Simulation summary

orthorhombic ZnSiN2 (Pna21) by BLYP => volume of the unit cell 174.6 Å³, number of atoms in the cell 16
Zr3P (#82) by r²SCAN => volume of the unit cell (32 atoms) 634.8 Å³
GaN (P63/mmc) by DFT-LDA => volume of the unit cell (Z = 2) 58.91 Å³
Ca2Ge2PAs3 (#5) by PET-OMAD-S (machine-learned potential) => volume of the unit cell 390.5 Å³, number of atoms in the cell 16
fcc platinum by EAM (force field) => volume of the unit cell 60.24 Å³, number of atoms in the cell 4
Cu (Fm-3m) by BLYP => volume of the unit cell 50.44 Å³, number of atoms in the cell 4, volume per atom 12.61 Å³
Li4CdGe2TeSe6 (#9) by r²SCAN+rVV10 => volume of the unit cell (56 atoms) 1396 Å³
Y3PtZn2 (P4/mmm) by r²SCAN => volume of the unit cell 132.3 Å³, number of atoms in the cell 6, volume per atom 22.06 Å³
Ti2Pt2GaSb (#122) by PET-OMat-S+D3(BJ) (machine-learned potential) => volume of the unit cell 442.4 Å³, number of formula units Z 4
LiCdF3 (#221) by GGA-PBE => volume of the unit cell 86.13 Å³, number of atoms in the cell 5, volume per atom 17.23 Å³
EuTi(BO3)2 (#148) by r²SCAN => volume of the unit cell (hexagonal axes, 30 atoms) 333.0 Å³
TiCoFe4 (F-43m) by vdW-DF2 (remark: doubtful) => volume of the unit cell (24 atoms) 307.6 Å³
Ni16Ag6As7 (#225) by r²SCAN => volume of the unit cell 1486 Å³, number of formula units Z 4
Pd2CuH3 (#44) by r²SCAN => volume of the unit cell (12 atoms) 105.8 Å³
Ca4NiS6 (#167) by GGA-PBEsol => volume of the unit cell (hexagonal axes, 66 atoms) 1332 Å³
lutetium orthoniobate (#14) by r²SCAN+D3(BJ)-ATM => volume of the unit cell (Z = 2) 152.1 Å³
Sc2RhZn (P4/mmm) by r²SCAN-L => volume of the unit cell 70.53 Å³, number of atoms in the cell 4, volume per atom 17.63 Å³
Be2MoI2Cl5 (#28) by r²SCAN+U => volume of the unit cell 621.8 Å³, number of atoms in the cell 20
Cs3P7 (#155) by r²SCAN+rVV10 => volume of the unit cell (hexagonal axes) 2029 Å³, number of atoms in the cell 60
PtNi3Si4 (#6) by GGA-PBEsol => volume of the unit cell 100.9 Å³, number of atoms in the cell 8
Zr4RuPd (#123) by WC => volume of the unit cell (6 atoms) 114.1 Å³
GeSn2N4 (#6) by optB88-vdW => volume of the unit cell (Z = 2) 217.2 Å³
AlSF (#119) by r²SCAN => volume of the unit cell 196.0 Å³, number of formula units Z 4
ScZnIn (F-43m) by GGA-PBEsol => volume of the unit cell (12 atoms) 248.6 Å³
AlIr2O6 (P42/mnm) by r²SCAN => volume of the unit cell 180.5 Å³, number of formula units Z 2
Li7AlSi2 (#11) by GGA-PBE => volume of the unit cell 296.6 Å³, number of formula units Z 2
cubic SrNbO3 by SevenNet-0 (machine-learned potential) => volume of the unit cell (5 atoms) 68.35 Å³
Zr6CN5 (#12) by r²SCAN => volume of the unit cell 293.8 Å³, number of atoms in the cell 24, volume per atom 12.24 Å³
ZrOsGe (#62) by r²SCAN => volume of the unit cell (Z = 4) 202.2 Å³, volume per atom 16.85 Å³
Cd3ZnSe4 (#38) by DFT-LDA => volume of the unit cell 413.4 Å³, number of formula units Z 2
LaGdV2O6 (#123) by MACE-MPA-0 (machine-learned potential) (remark: not the ground state) => volume of the unit cell (Z = 1) 122.0 Å³
hafnium(IV) silicate (#115) by AM05 => volume of the unit cell (Z = 1) 59.43 Å³